Calculated properties

According to r2SCAN, Au₁₇Ag₉Gd (Cm) has a density of 15.44 g/cm³, an energy above competing phases of 28 meV/atom, a cohesive energy of 3.40 eV/atom and a states at Fermi level of 0.31 per eV per atom.
According to r2SCAN, ZnCuIrMg (F4̄3m) (remark: elastically unstable) has a density of 10.4 g/cm³.
According to r2SCAN, Hf2CuGa5 (P4/mmm) has a density of 9.95 g/cm³, an energy above competing phases of 0 meV/atom, a cohesive energy of 4.28 eV/atom and a states at Fermi level of 0.26 per eV per atom.
According to PBEsol, NaPS₂ (C2/c) has a density of 2.326 g/cm³, a mean distance to the nearest neighbour of 2.307 Å, a lattice constant a of 7.688 Å, a lattice constant b of 8.253 Å, a lattice constant c of 6.182 Å and a β of the conventional cell of 120.7 °.
At the r2SCAN level, WTiC₂ (P6₃/mmc) shows a density of 10.42 g/cm³, an energy above competing phases of 15 meV/atom, a cohesive energy of 7.57 eV/atom and a states at Fermi level of 0.08 per eV per atom.
According to r2SCAN, Cu₂GeTeS₂ (Imm2) has a density of 5.19 g/cm³, an energy above competing phases of 25 meV/atom and a cohesive energy of 3.61 eV/atom.
According to r2SCAN, Ni₆Si₂B (P6̄2m) has a density of 7.73 g/cm³, an energy above competing phases of -16 meV/atom, a cohesive energy of 5.29 eV/atom and a states at Fermi level of 0.41 per eV per atom.
At the r2SCAN+rVV10 level, amorphous 30.5Al₂O₃–24.6B₂O₃–30.5BaO–14.4Y₂O₃ (mol%) (remark: a learned potential made the glass) shows a density of 3.792 g/cm³, a Young's modulus of 72.423 GPa, a mean coordination of the cations of 4.918, a mean bond length of 2.125 Å and a formation energy of -3.188 eV/atom.
At the r2SCAN+U level, CaFeO3 (Pnma) shows a density of 4.46 g/cm³, an energy above competing phases of -18 meV/atom and a states at Fermi level of 0.12 per eV per atom.
At the r2SCAN level, CoZrSi (Pnma) shows a density of 6.68 g/cm³, an energy above competing phases of -37 meV/atom, a cohesive energy of 5.84 eV/atom and a states at Fermi level of 0.45 per eV per atom.
At the r2SCAN+rVV10 level, Y₆N₅ (C2/m) shows a density of 5.65 g/cm³, an energy above competing phases of 10 meV/atom, a cohesive energy of 6.39 eV/atom and a states at Fermi level of 0.18 per eV per atom.
According to HSE06, HgZn3S4 (Amm2) (Imm2 order) has a density of 5.095 g/cm³, a mean distance to the nearest neighbour of 2.375 Å, a lattice constant a of 3.913 Å, a lattice constant b of 7.855 Å and a lattice constant c of 11.13 Å.
According to r2SCAN, HfGeS4 (I41/a) has a density of 5.426 g/cm³, a mean distance to the nearest neighbour of 2.310 Å, a lattice constant a of 5.928 Å, a lattice constant c of 13.22 Å and a mean distance from the S site to its first shell of neighbours of 2.256 Å.
At the r2SCAN level, ordered MnSn₀.₅Ge₀.₅ (Imm2) shows a density of 6.89 g/cm³, an energy above competing phases of 70 meV/atom, a cohesive energy of 3.47 eV/atom and a states at Fermi level of 0.46 per eV per atom.
According to r2SCAN+rVV10, HfPdBi₂Se₆ (P4/mmm) has a density of 7.45 g/cm³, an energy above competing phases of 329 meV/atom, a cohesive energy of 3.67 eV/atom and a states at Fermi level of 0.15 per eV per atom.
At the r2SCAN+rVV10 level, TaSc₂S₅ (C2/m) shows a density of 4.33 g/cm³, an energy above competing phases of 83 meV/atom, a cohesive energy of 5.77 eV/atom and a states at Fermi level of 0.30 per eV per atom.
At the r2SCAN level, Zn₂Sr₂SiN₄ (Pnma) shows a density of 5.11 g/cm³, an energy above competing phases of 38 meV/atom and a cohesive energy of 4.19 eV/atom.
At the r2SCAN+rVV10 level, SnHf₂O₅ (P1̄) shows a density of 8.01 g/cm³, an energy above competing phases of 178 meV/atom and a cohesive energy of 6.97 eV/atom.
According to PBEsol, lithium aluminate (LiAlO₂) (P3m1) has a density of 3.144 g/cm³, a mean distance to the nearest neighbour of 1.890 Å, a lattice constant a of 2.835 Å, a lattice constant c of 5.002 Å and a mean distance from the Al site to its 6 nearest neighbours of 1.926 Å. When LiAlO2 (γ, P41212) is measured, the density is 2.605 g/cm³.
At the PBEsol level, NaAuSe (P63/mmc) (remark: doubtful) shows a density of 7.321 g/cm³ and a lattice constant c of 8.138 Å.
According to r2SCAN, AlV₂Nb (I4/mmm) has a density of 6.104 g/cm³, a mean distance to the nearest neighbour of 2.663 Å, a lattice constant a of 4.488 Å, a lattice constant c of 11.98 Å, a mean distance from V to its 8 nearest neighbours of 2.667 Å and a mean distance from Nb to its 8 nearest neighbours of 2.699 Å.
According to r2SCAN+rVV10, IrZrS₄ (P2/m) has a density of 5.75 g/cm³, a cohesive energy of 5.30 eV/atom and a states at Fermi level of 0.143 per eV per atom.
According to r2SCAN, Hf4NbN5 (P63/mmc) has a density of 12.65 g/cm³, a cohesive energy of 7.26 eV/atom and a states at Fermi level of 0.255 per eV per atom.
At the r2SCAN level, Cu₃AsSe₂S₂ (Cmm2) (1:1 superlattice) shows a density of 5.121 g/cm³, a mean distance to the nearest neighbour of 2.304 Å, a lattice constant a of 7.577 Å, a lattice constant b of 7.694 Å, a lattice constant c of 5.425 Å and a mean distance from S to its 4 nearest neighbours of 2.282 Å.
At the r2SCAN+rVV10 level, amorphous Si₀.₇₂Y₀.₂₈O₀.₇₀₉N₀.₇₆₈ (remark: a learned potential made the glass) shows a density of 3.64 g/cm³.
At the r2SCAN+U level, copper aluminum oxide (CuAlO₂) (I4̄m2) shows a density of 4.07 g/cm³ and an energy above competing phases of 157 meV/atom. In experiments on CuAlO2 (rhombohedral, R-3m), the density is 5.104 g/cm³ (X-ray).
At the PBEsol level, Li5MnPt6 (Immm) (spins alternating (001) planes) shows a density of 12.99 g/cm³ and a mean distance to the nearest neighbour of 2.607 Å.
According to r2SCAN+rVV10, Mg2WSe5 (P1) has a density of 5.72 g/cm³, an energy above competing phases of 58 meV/atom and a cohesive energy of 4.11 eV/atom.
According to r2SCAN, ordered Sn₀.₅Si₁.₅GePbC₂ (P1) has a density of 6.476 g/cm³, a mean distance to the nearest neighbour of 2.061 Å, a lattice constant a of 6.035 Å, a lattice constant b of 6.067 Å, a lattice constant c of 6.590 Å and a mean distance from Sn to its 4 nearest neighbours of 2.403 Å.
According to r2SCAN, LuN (F-43m) has a density of 9.447 g/cm³, a mean distance to the nearest neighbour of 2.210 Å, a lattice constant a of 5.103 Å and a mean distance from the Lu site to its 4 nearest neighbours of 2.210 Å. Experiment gives LuN (Fm-3m) a density of 11.6 g/cm³.
At the r2SCAN+rVV10 level, amorphous 66SnO₂–18WO₃–16GeO₂ (mol%) (remark: a learned potential made the glass) shows a density of 5.96 g/cm³.
At the r2SCAN+rVV10 level, amorphous Al59Ti31Si10 oxide (remark: a learned potential made the glass) shows a density of 3.303 g/cm³, a Young's modulus of 132.711 GPa, a mean coordination of the cations of 4.812, a mean bond length of 1.840 Å and a formation energy of -3.203 eV/atom.